First-principles data

## C<sub>20</sub>H<sub>18</sub>I<sub>4</sub>N<sub>4</sub>O<sub>2</sub> (space group P-1, triclinic)
r2SCAN+rVV10 results
occupation n_2p per C atom: 2.6
carbon 2p band centre (filled states only, valence band top at zero): -5.56 eV
occupation n_1s per H atom: 0.7
hydrogen 1s band centre (filled states only, valence band top at zero): -5.94 eV
occupation n_2p per O atom: 4.7
oxygen 2p band centre (filled states only, valence band top at zero): -4.06 eV

## Ag<sub>2</sub>CrH<sub>2</sub>F<sub>8</sub> (space group C2/m, monoclinic)
r2SCAN+U results
occupation n_4d per Ag atom: 9.7
barycentre of the filled part of the Ag 4d band referenced to the Fermi energy: -1.16 eV
occupation n_3d per Cr atom: 3.8
barycentre of the filled part of the Cr 3d band referenced to the Fermi energy: -2.67 eV
occupation n_1s per H atom: 0.3
barycentre of the filled part of the H 1s band referenced to the Fermi energy: -7.76 eV

## BaPt<sub>2</sub>Ga (space group P6<sub>3</sub>/mmc, hexagonal)
DFT-r2SCAN results
occupation n_4p per Ga atom: 2.4
barycentre of the filled part of the Ga 4p band referenced to the Fermi energy: -3.40 eV

## MnNb<sub>3</sub>(PO<sub>4</sub>)<sub>6</sub> (space group P1, triclinic)
r2SCAN+U results
occupation n_3d per Mn atom: 4.8
manganese 3d band centre (filled states only, valence band top at zero): -3.69 eV
occupation n_4d per Nb atom: 2.5
niobium 4d band centre (filled states only, valence band top at zero): -5.71 eV
occupation n_3p per P atom: 1.0
phosphorus 3p band centre (filled states only, valence band top at zero): -6.21 eV

## CaPt6CuB2 (space group P6/mmm)
DFT-r2SCAN results
occupation n_5d per Pt atom: 8.9
barycentre of the filled part of the Pt 5d band referenced to the Fermi energy: -3.71 eV
occupation n_3d per Cu atom: 9.9
barycentre of the filled part of the Cu 3d band referenced to the Fermi energy: -2.01 eV
occupation n_2p per B atom: 2.5
barycentre of the filled part of the B 2p band referenced to the Fermi energy: -5.66 eV

## CsLiRhF6 (space group P312)
DFT-r2SCAN results
occupation n_5p per Cs atom: 6.0
cesium 5p band centre (filled states only, valence band top at zero): -5.99 eV
occupation n_4d per Rh atom: 6.6
rhodium 4d band centre (filled states only, valence band top at zero): -3.26 eV
occupation n_2p per F atom: 5.6
fluorine 2p band centre (filled states only, valence band top at zero): -3.61 eV

## SrRhGe2Si (space group I4mm)
DFT-r2SCAN results
occupation n_3p per Si atom: 2.8
barycentre of the filled part of the Si 3p band referenced to the Fermi energy: -3.20 eV

## FrK<sub>2</sub>Sc(PO<sub>4</sub>)<sub>2</sub> (space group P-3m1, trigonal)
DFT-r2SCAN results
occupation n_3p per K atom: 6.0
potassium 3p band centre (filled states only, valence band top at zero): -11.84 eV
occupation n_3d per Sc atom: 1.2
scandium 3d band centre (filled states only, valence band top at zero): -3.67 eV
occupation n_3p per P atom: 1.1
phosphorus 3p band centre (filled states only, valence band top at zero): -4.83 eV

## Ta5Rh (space group Cmmm)
DFT-r2SCAN results
occupation n_5d per Ta atom: 4.0
barycentre of the filled part of the Ta 5d band referenced to the Fermi energy: -2.12 eV
occupation n_4d per Rh atom: 8.2
barycentre of the filled part of the Rh 4d band referenced to the Fermi energy: -3.47 eV

## PdAg<sub>2</sub>Au<sub>8</sub> (space group C2/m, monoclinic)
DFT-r2SCAN results
occupation n_4d per Pd atom: 9.5
barycentre of the filled part of the Pd 4d band referenced to the Fermi energy: -2.21 eV
occupation n_4d per Ag atom: 9.9
barycentre of the filled part of the Ag 4d band referenced to the Fermi energy: -4.61 eV
occupation n_5d per Au atom: 9.8
barycentre of the filled part of the Au 5d band referenced to the Fermi energy: -4.27 eV

## Pb2Zn3(PO4)2(TeO3)2 (space group P21/c)
DFT-r2SCAN results
occupation n_2p per O atom: 5.1
oxygen 2p band centre (filled states only, valence band top at zero): -3.01 eV

## PuMo2Si2C (space group P4/mmm)
DFT-r2SCAN results
occupation n_6d per Pu atom: 2.4
occupation n_5f per Pu atom: 5.4
barycentre of the filled part of the Pu 5f band referenced to the Fermi energy: -0.98 eV
occupation n_4d per Mo atom: 5.2
barycentre of the filled part of the Mo 4d band referenced to the Fermi energy: -3.14 eV
occupation n_3p per Si atom: 2.6

## C17H12BrN3O6 (space group P-1)
r2SCAN+rVV10 results
occupation n_2p per N atom: 1.8
nitrogen 2p band centre (filled states only, valence band top at zero): -8.43 eV
occupation n_4p per Br atom: 5.0
bromine 4p band centre (filled states only, valence band top at zero): -2.35 eV

## CaMnPtGe<sub>2</sub> (space group I-4m2, tetragonal)
DFT-r2SCAN results
occupation n_3d per Mn atom: 5.6
barycentre of the filled part of the Mn 3d band referenced to the Fermi energy: -3.08 eV
occupation n_5d per Pt atom: 9.1
barycentre of the filled part of the Pt 5d band referenced to the Fermi energy: -3.86 eV
occupation n_4s per Ge atom: 1.5
barycentre of the filled part of the Ge 4s band referenced to the Fermi energy: -9.23 eV

## Pd5PtCu2 (space group Pbam)
DFT-r2SCAN results
occupation n_4d per Pd atom: 9.3
barycentre of the filled part of the Pd 4d band referenced to the Fermi energy: -2.74 eV
occupation n_5d per Pt atom: 9.0
barycentre of the filled part of the Pt 5d band referenced to the Fermi energy: -3.08 eV
occupation n_3d per Cu atom: 9.8
barycentre of the filled part of the Cu 3d band referenced to the Fermi energy: -2.10 eV

## Sc6Ni5Ge (space group Cmmm)
DFT-r2SCAN results
occupation n_3d per Sc atom: 1.9
barycentre of the filled part of the Sc 3d band referenced to the Fermi energy: -2.16 eV
occupation n_3d per Ni atom: 8.9
barycentre of the filled part of the Ni 3d band referenced to the Fermi energy: -1.99 eV
occupation n_4s per Ge atom: 1.4
barycentre of the filled part of the Ge 4s band referenced to the Fermi energy: -9.08 eV

## MgFeRhO<sub>4</sub> (space group P4<sub>1</sub>22, tetragonal)
r2SCAN+U results
occupation n_3d per Fe atom: 5.7
iron 3d band centre (filled states only, valence band top at zero): -6.42 eV
occupation n_4d per Rh atom: 7.3
rhodium 4d band centre (filled states only, valence band top at zero): -2.42 eV
occupation n_2p per O atom: 5.1
oxygen 2p band centre (filled states only, valence band top at zero): -4.20 eV

## CsCdPbAs2 (space group C2/m)
r2SCAN+rVV10 results
occupation n_6p per Pb atom: 2.2
occupation n_4s per As atom: 1.7
arsenic 4s band centre (filled states only, valence band top at zero): -10.45 eV
occupation n_4p per As atom: 4.0
arsenic 4p band centre (filled states only, valence band top at zero): -2.34 eV

## CeTm<sub>3</sub>S<sub>6</sub> (space group P2<sub>1</sub>/m, monoclinic)
DFT-r2SCAN results
occupation n_5d per Ce atom: 1.7
occupation n_4f per Ce atom: 1.2
cerium 4f band centre (filled states only, valence band top at zero): -0.24 eV
occupation n_5d per Tm atom: 1.8
occupation n_3p per S atom: 4.7
sulfur 3p band centre (filled states only, valence band top at zero): -3.09 eV

## glaserite-type K<sub>3</sub>TmV<sub>2</sub>O<sub>8</sub>
DFT-r2SCAN results
occupation n_2p per O atom: 4.9
oxygen 2p band centre (filled states only, valence band top at zero): -1.71 eV

## Eu(NO<sub>3</sub>)<sub>3</sub> (space group P2<sub>1</sub>/c, monoclinic)
r2SCAN+rVV10 results
occupation n_5d per Eu atom: 1.1
europium 5d band centre (filled states only, valence band top at zero): -4.90 eV
occupation n_4f per Eu atom: 6.2
europium 4f band centre (filled states only, valence band top at zero): -0.99 eV
occupation n_2p per N atom: 1.8
nitrogen 2p band centre (filled states only, valence band top at zero): -7.90 eV

## La<sub>2</sub>Au<sub>4</sub>ZnSn (space group P-3m1, trigonal)
DFT-r2SCAN results
occupation n_3d per Zn atom: 10
barycentre of the filled part of the Zn 3d band referenced to the Fermi energy: -7.47 eV
occupation n_5s per Sn atom: 1.5
barycentre of the filled part of the Sn 5s band referenced to the Fermi energy: -7.30 eV
occupation n_5p per Sn atom: 3.0
barycentre of the filled part of the Sn 5p band referenced to the Fermi energy: -2.60 eV

## Rb<sub>3</sub>NbBr<sub>6</sub> (space group P2<sub>1</sub>/c, monoclinic)
r2SCAN+rVV10 results
occupation n_4p per Rb atom: 6.0
rubidium 4p band centre (filled states only, valence band top at zero): -11.23 eV
occupation n_4d per Nb atom: 3.7
occupation n_4p per Br atom: 5.6
bromine 4p band centre (filled states only, valence band top at zero): -3.29 eV

## K<sub>3</sub>(B<sub>12</sub>H<sub>12</sub>)I (space group R-3m, rhombohedral)
DFT-r2SCAN results
occupation n_3p per K atom: 6.0
potassium 3p band centre (filled states only, valence band top at zero): -12.42 eV
occupation n_2p per B atom: 2.5
occupation n_1s per H atom: 1.0
hydrogen 1s band centre (filled states only, valence band top at zero): -3.14 eV
occupation n_5p per I atom: 5.7